Computed values

Calculations on the Mg<sub>Y</sub> defect in double perovskite Ba<sub>2</sub>YSbO<sub>6</sub> with r²SCAN with HSE06 band edges yield a number of unpaired electrons in the +2 charge state of 1, a number of unpaired electrons in the +1 charge state of 0.00, a number of unpaired electrons in the 0 charge state of 1 and a number of unpaired electrons in the -1 charge state of 0.00.